{"formula": "VNb2Ge2", "sg": "P4/mbm, #127", "xc": "DFT (PBE)", "total magnetic moment [μB per formula unit]": 0.34}
{"formula": "Zn2Co4Fe", "sg": "Cmmm, #65", "xc": "r2SCAN meta-GGA", "total magnetic moment [μB per formula unit]": 9.98}
{"formula": "AuCo2", "sg": "I4/mmm, #139", "xc": "DFT-LDA", "remark": "another spin order may be lower", "total magnetic moment [μB per formula unit]": 3.34}
{"formula": "HgMg4", "sg": "I4/m, #87", "xc": "r2SCAN meta-GGA", "total magnetic moment [μB per formula unit]": 0.00}
{"formula": "KNi2In9", "sg": "P6/mmm", "xc": "DFT (PBEsol)", "total magnetic moment [μB per formula unit]": 0.00}
{"formula": "Zn3V4Hf2C3", "sg": "C2/c, #15", "xc": "r2SCAN meta-GGA", "total magnetic moment [μB per formula unit]": 0.86}
{"formula": "V2Cu", "sg": "P21/m", "xc": "r2SCAN meta-GGA", "total magnetic moment [μB per formula unit]": 0.00}
{"formula": "NiTiY", "sg": "P4/nmm, #129", "xc": "DFT (PBEsol)", "total magnetic moment [μB per formula unit]": 0.00}